Computed values

monoclinic Mg2Pd5Zn5 in C2/m by DFT-r2SCAN => ħω_p (intraband, unscreened) 5.98 eV, minimum unscreened ħω_p over polarizations 5.10 eV, plasmonic quality factor −ε1/ε2 at 633 nm 1.3, absorptance averaged over the solar spectrum in the opaque limit 28 %, visible transmittance T_vis at a film thickness of 10 nm 41 %, width of the photon-energy range with hyperbolic dispersion 0.00 eV
orthorhombic Sr4Au3Ge in Pmm2 by DFT-r2SCAN => ħω_p (intraband, unscreened) 3.04 eV, minimum unscreened ħω_p over polarizations 2.24 eV, lowest plasmon energy 10.90 eV, plasmonic quality factor −ε1/ε2 at 633 nm 0.23, absorptance averaged over the solar spectrum in the opaque limit 48 %, visible transmittance T_vis at a film thickness of 10 nm 48 %
orthorhombic CaPt5Ga2 in Immm by DFT-r2SCAN => ħω_p (intraband, unscreened) 4.76 eV, minimum unscreened ħω_p over polarizations 3.57 eV, absorptance averaged over the solar spectrum in the opaque limit 40 %, visible transmittance T_vis at a film thickness of 10 nm 18 %, width of the photon-energy range with hyperbolic dispersion 0.00 eV, mean imaginary part of the interband dielectric function from 800 to 2500 nm 29
PtRh2Te6 in P-31m by r2SCAN+rVV10 => ħω_p (intraband, unscreened) 4.72 eV, minimum unscreened ħω_p over polarizations 3.90 eV, lowest plasmon energy 18.99 eV, plasmonic quality factor −ε1/ε2 at 633 nm 0.01, absorptance averaged over the solar spectrum in the opaque limit 42 %, visible transmittance T_vis at a film thickness of 10 nm 21 %
monoclinic Ca2AuZn2 in C2/m by DFT-r2SCAN => ħω_p (intraband, unscreened) 3.81 eV, minimum unscreened ħω_p over polarizations 2.76 eV, lowest plasmon energy 11.13 eV, plasmonic quality factor −ε1/ε2 at 633 nm 0.92, absorptance averaged over the solar spectrum in the opaque limit 30 %, visible transmittance T_vis at a film thickness of 10 nm 38 %
cubic Nb3AuGa in P2_13 by DFT-r2SCAN => ħω_p (intraband, unscreened) 2.11 eV, lowest plasmon energy 16.02 eV, absorptance averaged over the solar spectrum in the opaque limit 38 %, visible transmittance T_vis at a film thickness of 10 nm 15 %, mean imaginary part of the interband dielectric function from 800 to 2500 nm 58
hexagonal V2Fe3Ge in P6_3/mmc by DFT-r2SCAN => ħω_p (intraband, unscreened) 2.23 eV, minimum unscreened ħω_p over polarizations 2.18 eV, lowest plasmon energy 19.42 eV, absorptance averaged over the solar spectrum in the opaque limit 42 %, visible transmittance T_vis at a film thickness of 10 nm 20 %, width of the photon-energy range with hyperbolic dispersion 0.00 eV
tetragonal ScZr2P2 in P4/mbm by DFT-r2SCAN => ħω_p (intraband, unscreened) 1.99 eV, minimum unscreened ħω_p over polarizations 1.45 eV, lowest plasmon energy 18.34 eV, absorptance averaged over the solar spectrum in the opaque limit 49 %, visible transmittance T_vis at a film thickness of 10 nm 26 %, width of the photon-energy range with hyperbolic dispersion 0.00 eV
rhombohedral Ba3Pt7Sn2 in R-3m by DFT-r2SCAN => ħω_p (intraband, unscreened) 3.48 eV, minimum unscreened ħω_p over polarizations 2.44 eV, lowest plasmon energy 11.32 eV, plasmonic quality factor −ε1/ε2 at 633 nm 0.29, absorptance averaged over the solar spectrum in the opaque limit 41 %, visible transmittance T_vis at a film thickness of 10 nm 30 %
cubic Pt7Ge in Fm-3m by DFT-r2SCAN => ħω_p (intraband, unscreened) 4.48 eV, plasmonic quality factor −ε1/ε2 at 633 nm 0.36, absorptance averaged over the solar spectrum in the opaque limit 29 %, visible transmittance T_vis at a film thickness of 10 nm 18 %, mean imaginary part of the interband dielectric function from 800 to 2500 nm 82
rhombohedral Sr2RhSi in R3m by r2SCAN+rVV10 => ħω_p (intraband, unscreened) 4.19 eV, minimum unscreened ħω_p over polarizations 1.91 eV, lowest plasmon energy 5.14 eV, plasmonic quality factor −ε1/ε2 at 633 nm 0.93, absorptance averaged over the solar spectrum in the opaque limit 42 %, visible transmittance T_vis at a film thickness of 10 nm 53 %
PtRhTe3 in R-3m by r2SCAN+rVV10 => ħω_p (intraband, unscreened) 4.67 eV, minimum unscreened ħω_p over polarizations 3.28 eV, lowest plasmon energy 18.94 eV, plasmonic quality factor −ε1/ε2 at 633 nm 0.07, absorptance averaged over the solar spectrum in the opaque limit 38 %, visible transmittance T_vis at a film thickness of 10 nm 22 %
tetragonal Cu3Ag4 in I4/mmm by DFT-r2SCAN => ħω_p (intraband, unscreened) 8.72 eV, minimum unscreened ħω_p over polarizations 8.44 eV, plasmonic quality factor −ε1/ε2 at 633 nm 3.7, absorptance averaged over the solar spectrum in the opaque limit 15 %, visible transmittance T_vis at a film thickness of 10 nm 49 %, width of the photon-energy range with hyperbolic dispersion 0.00 eV
tetragonal AuPb3 in I-42m by DFT-r2SCAN => ħω_p (intraband, unscreened) 3.93 eV, minimum unscreened ħω_p over polarizations 3.44 eV, lowest plasmon energy 11.16 eV, plasmonic quality factor −ε1/ε2 at 633 nm 0.72, absorptance averaged over the solar spectrum in the opaque limit 24 %, visible transmittance T_vis at a film thickness of 10 nm 15 %
orthorhombic ScRuB4 in Cmmm by DFT-r2SCAN => ħω_p (intraband, unscreened) 3.66 eV, minimum unscreened ħω_p over polarizations 2.95 eV, lowest plasmon energy 22.59 eV, absorptance averaged over the solar spectrum in the opaque limit 51 %, visible transmittance T_vis at a film thickness of 10 nm 26 %, width of the photon-energy range with hyperbolic dispersion 0.00 eV
Ti2Ni3Al in P4/mmm by DFT-r2SCAN => ħω_p (intraband, unscreened) 4.75 eV, minimum unscreened ħω_p over polarizations 3.41 eV, lowest plasmon energy 16.20 eV, absorptance averaged over the solar spectrum in the opaque limit 43 %, visible transmittance T_vis at a film thickness of 10 nm 29 %, width of the photon-energy range with hyperbolic dispersion 0.00 eV
rhombohedral La2SeCl2 in R-3m by r2SCAN+rVV10 => ħω_p (intraband, unscreened) 3.30 eV, minimum unscreened ħω_p over polarizations 0.24 eV, lowest plasmon energy 9.75 eV, absorptance averaged over the solar spectrum in the opaque limit 56 %, visible transmittance T_vis at a film thickness of 10 nm 61 %, width of the photon-energy range with hyperbolic dispersion 1.19 eV
monoclinic Rh3PtB2 in Pm by DFT-r2SCAN => ħω_p (intraband, unscreened) 4.46 eV, minimum unscreened ħω_p over polarizations 3.74 eV, lowest plasmon energy 17.17 eV, plasmonic quality factor −ε1/ε2 at 633 nm 0.18, absorptance averaged over the solar spectrum in the opaque limit 39 %, visible transmittance T_vis at a film thickness of 10 nm 25 %
orthorhombic Pd5AuSn4 in Immm by DFT-r2SCAN => ħω_p (intraband, unscreened) 5.46 eV, minimum unscreened ħω_p over polarizations 4.32 eV, lowest plasmon energy 9.98 eV, plasmonic quality factor −ε1/ε2 at 633 nm 0.60, absorptance averaged over the solar spectrum in the opaque limit 32 %, visible transmittance T_vis at a film thickness of 10 nm 30 %
Sc3Hf2Al3 in Immm by DFT-r2SCAN => ħω_p (intraband, unscreened) 3.10 eV, minimum unscreened ħω_p over polarizations 1.22 eV, lowest plasmon energy 14.99 eV, absorptance averaged over the solar spectrum in the opaque limit 43 %, visible transmittance T_vis at a film thickness of 10 nm 17 %, width of the photon-energy range with hyperbolic dispersion 0.00 eV
hexagonal Ti4C2PS in P-6m2 by DFT-r2SCAN => ħω_p (intraband, unscreened) 3.52 eV, minimum unscreened ħω_p over polarizations 2.73 eV, lowest plasmon energy 9.79 eV, absorptance averaged over the solar spectrum in the opaque limit 49 %, visible transmittance T_vis at a film thickness of 10 nm 28 %, width of the photon-energy range with hyperbolic dispersion 0.00 eV
tetragonal Sr2AgAu3Al4 in P-4m2 by DFT-r2SCAN => ħω_p (intraband, unscreened) 4.77 eV, minimum unscreened ħω_p over polarizations 3.02 eV, lowest plasmon energy 8.58 eV, plasmonic quality factor −ε1/ε2 at 633 nm 0.67, absorptance averaged over the solar spectrum in the opaque limit 30 %, visible transmittance T_vis at a film thickness of 10 nm 30 %
orthorhombic BaAg2Au3 in Cmcm by DFT-r2SCAN => ħω_p (intraband, unscreened) 3.75 eV, minimum unscreened ħω_p over polarizations 3.25 eV, plasmonic quality factor −ε1/ε2 at 633 nm 0.38, absorptance averaged over the solar spectrum in the opaque limit 41 %, visible transmittance T_vis at a film thickness of 10 nm 31 %, width of the photon-energy range with hyperbolic dispersion 0.00 eV
tetragonal NbPt6Sn in P4/mmm by DFT-r2SCAN => ħω_p (intraband, unscreened) 2.97 eV, minimum unscreened ħω_p over polarizations 2.86 eV, lowest plasmon energy 13.33 eV, absorptance averaged over the solar spectrum in the opaque limit 42 %, visible transmittance T_vis at a film thickness of 10 nm 13 %, width of the photon-energy range with hyperbolic dispersion 0.00 eV